Ba3Mg2As4 (C2/m), at 6 GPa by r²SCAN0 -> theoretical smallest direct gap 0.466 eV
wurtzite BeS (P63mc), at 8 GPa by LDA -> theoretical smallest direct gap 5.020 eV
cesium yttrium mercury bromide (CsYHgBr6) (No. 149) by r²SCAN+D3(BJ) -> theoretical smallest direct gap 2.675 eV
monoclinic ZnMoO4, uniaxial [001] strain of +1.5% by HSE06 -> theoretical smallest direct gap 3.747 eV, energy relative to the unstrained cell 1.500 meV/atom, uniaxial stress, positive in tension 2.840 GPa; vs observed: unstrained ZnMoO4 (wolframite, P2/c): band gap 3.22 eV
CdSeO4 (No. 63) by r2SCAN -> theoretical smallest direct gap 2.995 eV
MgHgSe2 (I-42d), -2% uniaxial strain along [001] by LDA -> theoretical smallest direct gap 0.581 eV
Sr2ScPO6 (No. 225) by TASK -> theoretical smallest direct gap 4.953 eV
YSH (No. 194), -2% isotropic strain within the (11-20) plane by SCAN+rVV10 -> theoretical smallest direct gap 2.304 eV
C6H5FN2 (No. 2) by r²SCAN+D3(BJ) -> theoretical smallest direct gap 3.841 eV
In3GaAl4SbAs7 (No. 6), (100) plane strained biaxially by +3.6%, remaining dimensions unchanged by HLE17 (remark: doubtful: the gap is so narrow that the bands may be crossed or inverted) -> theoretical smallest direct gap 0.022 eV
MgZn5Se2Te4 (No. 156), -1.2% isotropic strain within the (0001) plane by TASK -> theoretical smallest direct gap 2.034 eV
ScIn2YN4 (C2/m) by DD-r²SCANH -> theoretical smallest direct gap 3.183 eV
monoclinic H2CdO2, +1% isotropic strain within the (001) plane by revPBE0 -> theoretical smallest direct gap 4.394 eV
MgZn4SSe4 (No. 119) by HSE06 -> theoretical smallest direct gap 2.834 eV
aluminum phosphide (AlP) (No. 136), with the lattice vectors of AlAs by GW (G₀W₀@LDA) -> theoretical smallest direct gap 2.601 eV; vs observed: unstrained AlP (F-43m): smallest direct gap 3.62 eV
Au2Ga2SSe3 (No. 5) by PBEsol -> theoretical smallest direct gap 0.410 eV